1. ZrScCa$_2$Sb$_4$ [P2/m]: r²SCAN+rVV10 occupation n_5p per Sb atom 4.2, normalized first moment of the occupied Sb 5p projected density of states about E$_F$ -1.78 eV
2. Ba6Sn2NS [Fm-3m]: r²SCAN+rVV10 occupation n_5p per Ba atom 6.0, normalized first moment of the occupied Ba 5p projected density of states about E$_F$ -13.47 eV, occupation n_5s per Sn atom 1.8, normalized first moment of the occupied Sn 5s projected density of states about E$_F$ -5.84 eV, occupation n_5p per Sn atom 4.0, normalized first moment of the occupied Sn 5p projected density of states about E$_F$ -0.41 eV
3. Mn$_2$CuAc$_3$O$_9$ [P-3m1]: r²SCAN+U occupation n_3d per Cu atom 9.4, normalized first moment of the occupied Cu 3d projected density of states about E$_F$ -3.04 eV, occupation n_3d per Mn atom 4.8, normalized first moment of the occupied Mn 3d projected density of states about E$_F$ -4.64 eV, occupation n_6d per Ac atom 1.0, normalized first moment of the occupied Ac 6d projected density of states about E$_F$ -4.12 eV
4. PuLa$_2$Rb$_3$O$_6$ [C2/m]: r²SCAN+U occupation n_4p per Rb atom 5.9, occupied Rb 4p band center relative to the valence band maximum -12.44 eV, occupation n_5d per La atom 1.2, occupied La 5d band center relative to the valence band maximum -3.79 eV, occupation n_4f per La atom 0.2, occupied La 4f band center relative to the valence band maximum -2.99 eV
5. AlKP$_4$O$_{12}$ [C2/m]: r2SCAN occupation n_2p per O atom 5.0, occupied O 2p band center relative to the valence band maximum -3.26 eV
6. Al$_4$InZn$_3$Ca$_2$ [P-4m2]: r2SCAN occupation n_3p per Al atom 2.9, normalized first moment of the occupied Al 3p projected density of states about E$_F$ -2.71 eV
7. Ga$_6$RhBa [P4/mmm]: r2SCAN occupation n_5p per Ba atom 5.9, normalized first moment of the occupied Ba 5p projected density of states about E$_F$ -13.37 eV, occupation n_4d per Rh atom 8.4, normalized first moment of the occupied Rh 4d projected density of states about E$_F$ -2.45 eV, occupation n_4s per Ga atom 1.1, normalized first moment of the occupied Ga 4s projected density of states about E$_F$ -6.40 eV
8. Ca2IrO4 [I41/acd]: r2SCAN occupation n_5d per Ir atom 6.7, normalized first moment of the occupied Ir 5d projected density of states about E$_F$ -3.72 eV, occupation n_2p per O atom 5.1, normalized first moment of the occupied O 2p projected density of states about E$_F$ -4.08 eV
9. Fe$_4$Hf$_3$Ge$_2$Si$_2$ [Immm]: r2SCAN occupation n_5d per Hf atom 3.2, normalized first moment of the occupied Hf 5d projected density of states about E$_F$ -2.83 eV, occupation n_3d per Fe atom 6.8, normalized first moment of the occupied Fe 3d projected density of states about E$_F$ -2.52 eV, occupation n_4s per Ge atom 1.3, normalized first moment of the occupied Ge 4s projected density of states about E$_F$ -9.59 eV
10. AlPtLa [P-62m]: r2SCAN occupation n_5d per La atom 2.2, normalized first moment of the occupied La 5d projected density of states about E$_F$ -2.73 eV, occupation n_4f per La atom 0.2, normalized first moment of the occupied La 4f projected density of states about E$_F$ -2.19 eV, occupation n_5d per Pt atom 8.9, normalized first moment of the occupied Pt 5d projected density of states about E$_F$ -3.67 eV
11. InLiP$_2$O$_7$ [P2$_1$]: r2SCAN occupation n_5s per In atom 0.5, occupied In 5s band center relative to the valence band maximum -6.14 eV, occupation n_5p per In atom 0.7, occupied In 5p band center relative to the valence band maximum -4.52 eV, occupation n_3p per P atom 1.1, occupied P 3p band center relative to the valence band maximum -5.01 eV
12. AlCu$_4$Ce [Cmmm]: r2SCAN occupation n_5d per Ce atom 2.6, normalized first moment of the occupied Ce 5d projected density of states about E$_F$ -2.41 eV, occupation n_4f per Ce atom 1.1, normalized first moment of the occupied Ce 4f projected density of states about E$_F$ -0.41 eV, occupation n_3d per Cu atom 9.7, normalized first moment of the occupied Cu 3d projected density of states about E$_F$ -3.21 eV